PET-OMat-S (machine-learned potential) run on Ti2O (Pnnm) finished: cell volume V (6 atoms) = 73.36 Å³, volume per atom = 12.23 Å³
hybrid DFT (HSE06) run on CuHg2AlSe3S (#8) finished: unit cell volume = 394.2 Å³, number of atoms in the cell = 16, volume per atom = 24.64 Å³
HSE06+D3 run on BiInF6 (#148) finished: unit cell volume (hexagonal axes) = 401.8 Å³, number of formula units Z = 3
DFT (PBEsol) run on zinc tin antimonide (#160) finished: unit-cell volume (hexagonal axes) = 370.4 Å³, number of atoms in the cell = 12, volume per atom = 30.86 Å³
PET-OMat-S (machine-learned potential) run on MgScCu2 (#194) finished: unit-cell volume = 134.6 Å³, number of atoms in the cell = 8
DFT (r2SCAN) run on SrHf15O31 (P1) finished: volume of the conventional unit cell = 564.5 Å³, number of formula units Z = 1, volume per atom = 12.01 Å³
DFT (PBEsol) run on Be2Ge2PAs3 (#5) finished: volume of the unit cell = 303.3 Å³, number of atoms in the cell = 16
DFT (r2SCAN) run on MgTi2Se4 (#12) finished: unit-cell volume = 295.7 Å³, number of formula units Z = 2
DFT (PBE) run on CsNaS (#129) finished: unit cell volume = 186.6 Å³, number of formula units Z = 2
PET-OMat-S (machine-learned potential) run on Cr2ZrS4 (#12) finished: unit-cell volume (Z = 2) = 254.5 Å³
r2SCAN+rVV10 run on MgNpCl6 (#148) finished: cell volume (hexagonal axes) = 608.9 Å³, number of formula units Z = 3, volume per atom = 25.37 Å³
DFT (r2SCAN) run on LiTiFeH6 (#216) finished: unit-cell volume = 231.1 Å³, number of formula units Z = 4
HSE06+D3 run on C24H15F6O8PS8 (#2) finished: volume of the unit cell = 718.1 Å³, number of atoms in the cell = 62
r2SCAN+rVV10 run on Na3Ag3Sb2 (#166) finished: unit-cell volume (hexagonal axes, 24 atoms) = 607.0 Å³
hybrid DFT (HSE06) run on Co15AgSn4 (#123) (remark: doubtful) finished: unit cell volume (20 atoms) = 284.5 Å³, volume per atom = 14.23 Å³
optB88-vdW run on Nd10OSe14 (#142) finished: unit-cell volume (200 atoms) = 5150 Å³
DFT (LDA) run on calcium-ferrite-type CaCo2O4 finished: volume of the conventional unit cell (28 atoms) = 247.6 Å³, volume per atom = 8.842 Å³
r2SCANh run on BeCAs2 (#122) finished: cell volume (Z = 4) = 227.8 Å³, volume per atom = 14.24 Å³
DFT (r2SCAN) run on CaBeO2 (P212121) finished: cell volume V = 161.3 Å³, number of formula units Z = 4
revPBE run on wittichenite (BiCu3S3) finished: volume of the unit cell = 586.0 Å³, number of formula units Z = 4
DFT (PBEsol) run on Nb2Pt (P4/nmm) finished: cell volume V = 100.9 Å³, number of formula units Z = 2
DFT (PBE) run on ZrPdAuZn (F-43m) finished: volume of the unit cell (Z = 4) = 279.0 Å³, volume per atom = 17.44 Å³
DFT (PBEsol) run on LiAlAs2O7 (#5) finished: unit-cell volume (Z = 2) = 240.0 Å³
DFT (r2SCAN) run on Mg3TaN3 (#63) finished: cell volume V = 366.6 Å³, number of atoms in the cell = 28, volume per atom = 13.09 Å³
MACE-MPA-0 (machine-learned potential) run on C15 ScAl2 finished: unit cell volume (24 atoms) = 438.9 Å³
DFT (PBE) run on Al2AsSb (C222) finished: cell volume V = 643.5 Å³, number of formula units Z = 6, volume per atom = 26.81 Å³
r2SCAN+D4 run on 2H-MoSeS (P63mc) finished: conventional cell volume (6 atoms) = 116.3 Å³, volume per atom = 19.38 Å³
DFT (PBEsol) run on Si2CGe (#115) finished: volume of the conventional unit cell (Z = 2) = 119.8 Å³, volume per atom = 14.97 Å³
DFT (PBEsol) run on BaAg2NbS4 (#23) finished: unit cell volume = 373.8 Å³, number of formula units Z = 2
DFT (PBE) run on HgZnO2 (Cmmm) finished: conventional cell volume = 254.8 Å³, number of formula units Z = 4, volume per atom = 15.92 Å³
DFT (PBE) run on TaNiSi2 (#63) finished: volume of the unit cell (16 atoms) = 222.6 Å³
HSE06+D3 run on CuNb3O8 (#14) finished: cell volume = 546.7 Å³, number of formula units Z = 4